Calculated properties

[DFT (r2SCAN)] O4PdZn2 (space group Imma), at 300 K: lattice thermal conductivity = 16 W/m-K, lattice contribution to thermal conductivity in the isotopically pure limit = 17 W/m-K, lattice thermal conductivity including grain-boundary scattering (100 nm grains) = 7.5 W/m-K, lattice component of thermal diffusivity = 5.6 mm²/s, heat capacity at constant volume (C_v) = 2.91 MJ/(m³ K), heat-capacity-weighted relative anharmonic linewidth (% of phonon frequency) = 1.5
[r2SCAN+rVV10] CeEr2Rb3S6 (space group C2/m): Er–S nearest-neighbor distance = 2.74 Å, Ce–S nearest-neighbor distance = 2.85 Å, Rb–S nearest-neighbor distance = 3.25 Å
[r2SCAN with hybrid band edges] GaN/a-Nb0.8Sr0.2O1.6N0.4 interface (remark: a learned potential made the glass; this method failed a lab check: barrier for electrons): conduction band offset (CBO, Nb0.8Sr0.2O1.6N0.4 relative to GaN) = 0.758 eV
[r2SCAN+rVV10] Cl10Cs4ORu2 (space group Pbca): average Bader volume of Cs = 35.9 Å³, average Bader volume of Ru = 12.3 Å³, average Bader volume of O = 12.1 Å³, average Bader volume of Cl = 29.5 Å³
[r2SCAN+rVV10] InLaTe2 (space group Amm2), at 300 K: lattice thermal conductivity = 1.4 W/m-K, lattice contribution to thermal conductivity in the isotopically pure limit = 1.4 W/m-K, lattice thermal conductivity including grain-boundary scattering (100 nm grains) = 1.2 W/m-K, lattice component of thermal diffusivity = 1.0 mm²/s, heat capacity at constant volume (C_v) = 1.31 MJ/(m³ K), heat-capacity-weighted relative anharmonic linewidth (% of phonon frequency) = 3.4
[r2SCAN+U] CrNiO12V4 (space group P1): VBM offset between the two spin channels = 2.27 eV, E_CBM(opposite spin) − E_CBM = 0.11 eV
[DFT (r2SCAN)] Bi2BrO4Y (space group P4/mmm): high-frequency dielectric constant = 5.35, ionic contribution to the dielectric constant = 18.4, refraction index = 2.31, optical birefringence = 0.164, reflectance R (hν < E_g) = 0.157, high-frequency polarizability α_∞ = 19.7 Å³ per formula unit
[r2SCAN+rVV10] C28H22CuN8O6 (space group P-1): 45 component of the elastic stiffness tensor in Voigt notation = 2.1 GPa, 46 component of the elastic stiffness tensor in Voigt notation = -4.4 GPa, 56 component of the elastic stiffness tensor in Voigt notation = -5.7 GPa
[rev-vdW-DF2] Al2B4N5P (space group R3): calculated E_g^dir = 1.554 eV
[DFT (r2SCAN)] LaNi4Si (space group Cmmm): calculated bandgap energy = 0.0 eV
[r2SCAN+SOC] AlPSi (space group P3m1): intrinsic a-axis thermopower at 600 K = -50 uV/K, intrinsic a-axis thermopower at 900 K = -72 uV/K, thermoelectric power of the undoped crystal parallel to the c axis at 600 K = -1018 uV/K, thermoelectric power of the undoped crystal parallel to the c axis at 900 K = -605 uV/K
[hybrid DFT (HSE06)] alpha-aluminium oxide, Al-site Mg adjacent to Al-site Ga (remark: some electrons of Ga_Al–Mg_Al(-3) may be the host's own): metastable (2−/3−) level relative to the valence band maximum = 7.52 eV, metastable (2−/3−) level's depth below the conduction band minimum = 0.58 eV
[DFT (r2SCAN)] PdSn3V12 (space group Pmmm): DOS(E_F) = 0.99 per eV per atom
[HISS] O4Zr3 (space group I4/mmm): mean atomic volume = 12 Å3/atom
[G₀W₀@r2SCAN] HfNTi3 (space group Pmn2_1): inelastic lifetime τ of 2 eV electrons in the G0W0 approximation = 3.7 fs, G0W0 electron inelastic mean free path at 2 eV = 0.6 nm, G0W0 electron inelastic mean free path at 5 eV = 0.2 nm, G0W0 hole lifetime at 2 eV = 2.4 fs, inelastic scattering length of holes at 2 eV in the G0W0 approximation = 0.5 nm
[DFT (r2SCAN)] CrGa3Mn6 (space group P2_1/m): mean atomic volume = 15 Å3/atom
[r2SCAN+U] sarcopside-type cobalt orthophosphate (space group P2_1/c), at 300 K: lattice thermal conductivity = 4.3 W/m-K, lattice contribution to thermal conductivity in the isotopically pure limit = 4.3 W/m-K, lattice thermal conductivity including grain-boundary scattering (100 nm grains) = 3.3 W/m-K, lattice component of thermal diffusivity = 1.7 mm²/s, heat capacity at constant volume (C_v) = 2.52 MJ/(m³ K), heat-capacity-weighted relative anharmonic linewidth (% of phonon frequency) = 2.2
[hybrid DFT (HSE06)] diamond cubic silicon, C substitutional adjacent to a Bi substitutional: (+/0) level relative to the valence band maximum = 0.78 eV, (+/0) level's depth below the conduction band minimum = 0.36 eV, (0/−) level relative to the valence band maximum = 1.02 eV, (0/−) level's depth below the conduction band minimum = 0.13 eV
[r2SCAN+U] CeCl8GaSn2 (space group P-1): J_s = 0.031 T
[DFT (r2SCAN)] NbPd2Ti (space group Pmmm): average Bader volume of Ti = 10.7 Å³, average Bader volume of Nb = 14.8 Å³, average Bader volume of Pd = 18.7 Å³
[PET-MAD-S 1.6 (machine-learned potential)] Zn2SnSiAs4 (space group I-42m): bulk modulus B_0 = 62 GPa
[r2SCAN+rVV10] GeHK (space group P2_1/m), at 300 K: phononic part of the thermal conductivity for heat flow along the crystallographic a axis = 2.3 W/m-K, κ_L along b = 4.4 W/m-K, LTC along the c-axis = 2.1 W/m-K
[r2SCAN+U] tavorite lithium vanadium fluorophosphate: 11 component of the elastic stiffness tensor in Voigt notation = 171 GPa, 12 component of the elastic stiffness tensor in Voigt notation = 46.3 GPa, 13 component of the elastic stiffness tensor in Voigt notation = 45.7 GPa, 22 component of the elastic stiffness tensor in Voigt notation = 214 GPa, 23 component of the elastic stiffness tensor in Voigt notation = 61.3 GPa, 33 component of the elastic stiffness tensor in Voigt notation = 127 GPa
[DFT (r2SCAN)] FeIr6Ni5 (space group Immm): magnitude of the Fe spin magnetic moment with spin-orbit coupling = 3.04 μ_B, net spin magnetic moment including spin–orbit interaction = 1.95 μB per formula unit